Simulation summary

Crystal, Symmetry, Theory, Result
Mg2ScNb3N6, No. 12, r²SCAN, unscreened free-electron (Drude) plasma energy 4.49 eV; smallest eigenvalue of the unscreened plasma frequency tensor 3.04 eV; lowest plasmon excitation energy 2.14 eV; spectral width of the transmission window above the plasmon 0.00 eV; −ε_1/ε_2 at 633 nm 0.33; solar absorptance of an opaque sample 51 %
SrAg3Se3, No. 148, r²SCAN+rVV10, unscreened free-electron (Drude) plasma energy 2.21 eV; smallest eigenvalue of the unscreened plasma frequency tensor 2.09 eV; lowest plasmon excitation energy 1.48 eV; spectral width of the transmission window above the plasmon 0.00 eV; solar absorptance of an opaque sample 71 %; T_lum (film thickness 10 nm) 94 %
Ce2OsN3, No. 71, r²SCAN, unscreened free-electron (Drude) plasma energy 3.44 eV; smallest eigenvalue of the unscreened plasma frequency tensor 0.75 eV; lowest plasmon excitation energy 13.95 eV; −ε_1/ε_2 at 633 nm 0.54; solar absorptance of an opaque sample 48 %; T_lum (film thickness 10 nm) 43 %
TbCuPb, P63mc, r²SCAN, unscreened free-electron (Drude) plasma energy 1.98 eV; smallest eigenvalue of the unscreened plasma frequency tensor 1.34 eV; lowest plasmon excitation energy 13.54 eV; solar absorptance of an opaque sample 48 %; T_lum (film thickness 10 nm) 17 %; width of the hyperbolic region 0.00 eV